Simulation summary

Formula	Symmetry	Functional	Splitting between the top valence band and the next same-spin band [eV]
V5S8	C2/m	r2SCAN meta-GGA	0.33